Calculated properties

W2MoS6 in Cm, neutral S vacancy (site 5 of 6), 36-atom cell by HSE06@PBE => calculated largest Eg near the Fermi energy 1.028 eV, calculated HOMO-LUMO energy gap ΔEHL 1.028 eV
BBaF2InO3 in P-62c, hexagonal, zinc-on-boron substitution, 1 of 6 replaced by HSEsol => calculated largest Eg near the Fermi energy 3.927 eV, calculated HOMO-LUMO energy gap ΔEHL 0.000 eV, total magnetization of the cell 1 μB, highest spin moment of any atom 0.213 μB
ordered Mg0.75Hg0.25O in Cmmm, orthorhombic, neutral vacancy on the oxygen sublattice (next to 2 Hg and 4 Mg), cell size N_atoms = 32 by PBE+D3(BJ) => calculated largest Eg near the Fermi energy 1.613 eV, calculated HOMO-LUMO energy gap ΔEHL 1.613 eV
Al4O7Sr in C2/c, monoclinic by DFT-PBE => calculated largest Eg near the Fermi energy 3.939 eV, calculated HOMO-LUMO energy gap ΔEHL 3.939 eV [measured: Al4O7Sr (C2/c): optical gap 5.11 eV (powder, doped with 15% Dy3+, combustion synthesis, UV absorption)]